We ran r2SCAN meta-GGA on Nb8Co2PdSb4 in I-42m, tetragonal and found that its sizes of spin moments (with spin-orbit coupling, Co) is 1.14 μB.
We ran r2SCAN with HSE06 band edges on a native tantalum interstitial in LaTaO4 (lanthanum orthotantalate) in Cmc21, orthorhombic (Δμ at the growth limit of lowest defect ΔHf) (remark: further charges may be stable; The perfect crystal gains by a distortion that a defect or a carrier set off in another calculation, so it is probably unstable at 0 K, and these numbers are for the undistorted form) and found that its formation energy with Fermi level in mid gap is -4.86 eV.
When CsCu4S3 in P4/mmm is calculated with r2SCAN meta-GGA, the electrons per atom (filled shells, Cs 5p) is 6.0, the band centre from the Fermi level (filled shells, Cs 5p) is -9.13 eV, the electrons per atom (filled shells, Cu 3d) is 9.7, the band centre from the Fermi level (filled shells, Cu 3d) is -2.36 eV, the electrons per atom (filled shells, S 3p) is 5.0 and the band centre from the Fermi level (filled shells, S 3p) is -4.08 eV.
We ran r2SCAN+U on the NiTiTeO6 (100) surface in P42nm, tetragonal and found that its surface energy is 1.2 J/m².
We ran r2SCAN+U+rVV10 on FrTiI3 in C2/m, monoclinic and found that its mean electron mass is 17.00 electron masses.
We ran r2SCAN+rVV10 on amorphous Ge0.26Te0.35S0.39 (remark: a learned potential made the glass) and found that its density is 4.047 g/cm³, its Young's modulus is 18.4 GPa, its mean coordination is 2.55, its mean bond length is 2.416 Å and its formation energy is -0.140 eV/atom.
We ran r2SCAN+rVV10 on a Sb(0001) contact to 1L-GeSe and found that its unrelaxed work of separation is 0.344 J/m², its spacing is 3.246 Å, its work function of the contact is 4.250 eV and its change of vacuum level on adding the sheet is 0.084 eV.
When CoPd2CuGe2 in C2/m, monoclinic (double counting: fixed, bands: r2scan, kelvin: 600) is calculated with r2SCAN+DMFT at 600 K with a fixed double counting, the magnetic ions' share of the states at the poorer edge of the gap by DMFT, taken as 0 if there is no gap or a wide band sets it is 0.00 %.